First-principles data

Q: What does PBEsol give for ZnSnO3 (R32)?
A: The conventional cell volume (hexagonal axes, 30 atoms) is 343.1 Å³ and the volume per atom is 11.44 Å³.

Q: What does HSE06 give for In2 O6 Te1 (P321)?
A: The conventional cell volume (27 atoms) is 332.6 Å³.

Task: estimate the r2SCAN+rVV10 result for Dy1 Fr2 I6 Na1 (Fm-3m).
Answer: conventional cell volume (Z = 4) 1782 Å³ and volume per atom 44.56 Å³

Q: What does r2SCAN give for Cu1 Ga5 Y2 (I4mm)?
A: The conventional cell volume is 305.1 Å³ and the number of atoms in the cell is 16.

Q: What does PBE give for Ca1 Mn1 O2 (I41/amd)?
A: The conventional cell volume (32 atoms) is 397.8 Å³.

Q: What does r2SCAN+D3(BJ) give for O2 Ti1 (Fd-3m)?
A: The conventional cell volume is 579.1 Å³ and the number of atoms in the cell is 24.

Task: estimate the r2SCAN result for PbAl2SnO6 (P4/mmm).
Answer: conventional cell volume 103.5 Å³ and number of formula units Z 1

Task: estimate the rev-vdW-DF2 result for S4 Se1 Te1 Ti3 (P3m1).
Answer: conventional cell volume 183.4 Å³ and number of atoms in the cell 9

Q: What does r2SCAN give for Cs2U2O7 (C2/m)?
A: The conventional cell volume is 437.6 Å³ and the number of atoms in the cell is 22.

Q: What does r2SCAN+rVV10 give for Zn11Se10 (P-4m2)?
A: The conventional cell volume (21 atoms) is 486.4 Å³ and the volume per atom is 23.16 Å³.

Q: What does PBEsol give for O2 Sn1 (Fd-3m)?
A: The conventional cell volume is 716.8 Å³, the number of formula units Z is 16 and the volume per atom is 14.93 Å³.

Task: estimate the PET-MAD-S 1.6 (machine-learned potential) result for C3 N4 Zr7 (R-3m).
Answer: conventional cell volume (hexagonal axes) 528.6 Å³ and number of formula units Z 3

Task: estimate the BEEF-vdW result for Ba1 Ca1 Sn1 (P-1) (remark: doubtful: it relaxed to a cell whose proportions differ from the given one's by over 8%).
Answer: conventional cell volume (6 atoms) 238.4 Å³

Task: estimate the PET-MAD-S 1.6 (machine-learned potential) result for Ir2RhAl4 (P2/m).
Answer: conventional cell volume 206.9 Å³ and number of formula units Z 2

Task: estimate the PBE result for Ta5VN3 (Cm).
Answer: conventional cell volume (18 atoms) 235.0 Å³

Q: What does r2SCAN give for LiPu4Ir3 (I4/mcm)?
A: The conventional cell volume is 655.4 Å³ and the number of atoms in the cell is 32.

Task: estimate the MACE-MPA-0 (machine-learned potential) result for Ag3 Se4 V1 (Imm2).
Answer: conventional cell volume 891.2 Å³ and number of atoms in the cell 32

Task: estimate the optB88-vdW result for Cl4 Pb1 Sn1 (R-3m).
Answer: conventional cell volume (hexagonal axes) 514.5 Å³ and number of atoms in the cell 18

Task: estimate the PBE result for Ag2 Cu1 Sn1 (Pmn21).
Answer: conventional cell volume (8 atoms) 144.5 Å³ and volume per atom 18.07 Å³

Task: estimate the CHGNet 0.3.0 (machine-learned potential) result for L10 NiMn.
Answer: conventional cell volume 24.79 Å³ and number of formula units Z 1

Q: What does OFR2 give for N4 Y1 Zr3 (Pm-3m)?
A: The conventional cell volume is 99.46 Å³, the number of atoms in the cell is 8 and the volume per atom is 12.43 Å³.

Q: What does MACE-MPA-0 (machine-learned potential) give for As3 Bi1 La4 Mg4 O2 (Amm2)?
A: The conventional cell volume (Z = 2) is 608.2 Å³.

Task: estimate the PBE result for Lu4Ta2O11 (C2).
Answer: conventional cell volume (Z = 2) 416.2 Å³ and volume per atom 12.24 Å³

Q: What does PBEsol give for Be3 Hg1 S2 Te2 (Cmm2)?
A: The conventional cell volume (16 atoms) is 328.6 Å³.

Task: estimate the r2SCAN+rVV10 result for Pd1 Sr1 (Cmcm).
Answer: conventional cell volume (8 atoms) 212.7 Å³

Task: estimate the revPBE result for bcc Ag.
Answer: conventional cell volume 37.73 Å³ and number of atoms in the cell 2

Task: estimate the HSE06 result for Ru2 Ta1 Ti2 V2 Zr1 (P-4m2).
Answer: conventional cell volume (8 atoms) 128.6 Å³

Task: estimate the PBE+D3(BJ) result for Pt1 S4 Sn1 (P3m1).
Answer: conventional cell volume (12 atoms) 245.5 Å³

Q: What does r2SCAN give for Gd4ON3 (Cmmm)?
A: The conventional cell volume (16 atoms) is 241.9 Å³.

Q: What does PET-OMAD-S+D3(BJ) (machine-learned potential) give for Bi2 S2 Se1 (R-3m)?
A: The conventional cell volume (hexagonal axes, 15 atoms) is 373.1 Å³.

Task: estimate the PBEsol result for Cd3 S1 Se2 Te1 Zn1 (P1).
Answer: conventional cell volume 216.2 Å³ and number of atoms in the cell 8

Task: estimate the PET-MAD-S 1.6 (machine-learned potential) result for B1 Pt2 Zn1 (Imma).
Answer: conventional cell volume (16 atoms) 228.1 Å³